First-principles data

rock-salt GaTe in Fm-3m by r2SCAN+rVV10, from the Fermi surface → mean plasma frequency 7.77 eV
LiAg₂Sb in Cmcm by r2SCAN, from the Fermi surface → mean plasma frequency 4.18 eV
Nb₆PdGa in Pm3̄ by r2SCAN, from the Fermi surface → mean plasma frequency 3.47 eV
YMgSeS in Cmcm by r2SCAN, from the Fermi surface → mean plasma frequency 3.34 eV
Cu₃Se₂S₂ in I2₁3 by r2SCAN, from the Fermi surface → mean plasma frequency 1.31 eV
NiCu₂Zn in P4/mmm by r2SCAN, from the Fermi surface → mean plasma frequency 6.00 eV
ScTiH₄ in P4/mmm by r2SCAN+rVV10, from the Fermi surface → mean plasma frequency 1.49 eV
LiCa₃La₃Mg₆Au₈Te₆ in P4/nmm by r2SCAN, from the Fermi surface → mean plasma frequency 3.98 eV
V₅Al₂C₃ in R3̄m by r2SCAN, from the Fermi surface → mean plasma frequency 3.45 eV
Na₄As₃ in Cmcm by r2SCAN+rVV10, from the Fermi surface → mean plasma frequency 1.89 eV
CaAg3Ge in P4/nmm by r2SCAN+rVV10, from the Fermi surface → mean plasma frequency 4.19 eV